Computed values

Na3UN3 in I4/mcm was studied in r²SCAN, where its magnetic moment per formula unit equals 0.00 μB.

Within r2SCAN+rVV10, HgSc₂Se₂S₂ in P3̄m1 is found to have a magnetic moment per formula unit of 0.00 μB.

YFeC2 in Amm2 was studied in r²SCAN (remark: other calculations of this phase find no net moment), where its magnetic moment per formula unit equals 1.74 μB.

CrPd₉Sb₂ in P4/mmm was studied in r²SCAN, where its magnetic moment per formula unit equals 0.00 μB.